sodium antimony hexafluoride in Fm-3m / LDA / energy of formation -2.5 eV/atom; vs experiment: formation enthalpy = -2060 kJ/mol (298 K)